Simulation summary

Calculations on B₄MgNi [Cmmm, orthorhombic] with DFT-r2SCAN yield a modulus of rigidity (G) of 119 GPa and a Young modulus of 296 GPa.
With DFT-PBEsol, we obtain for BaCaClP [R3m, rhombohedral] an E_form of -1.68 eV atom⁻¹.
Calculations on Ge₂O₆Ti [P4₂/mnm, tetragonal] (temperature: 300) with r2SCAN+U yield a r2SCAN+U Boltzmann-transport lattice thermal conductivity κ_l along the highest-κ direction at room temperature of 23.02 W/(m K), a r2SCAN+U BTE mean phonon thermal conductivity at room temperature neglecting phonon-isotope scattering of 20.19 W/(m K), a r2SCAN+U BTE 4ph share of heat-carrying phonon scattering at room temperature of 3.5 %, a Λ_50 (r2SCAN+U phonon BTE, 300 K) of 56.0 nm, a κ_ph,a (300 K, r2SCAN+U BTE) of 17.84 W/(m K) and a b-axis lattice thermal conductivity κ_l at room temperature from Boltzmann transport theory at the r²SCAN+U level of 17.84 W/(m K).
Calculations on the (310) facet of cubic Mn₇O₁₂Sr with DFT-r2SCAN yield a γ_surf of 1.43 J m⁻².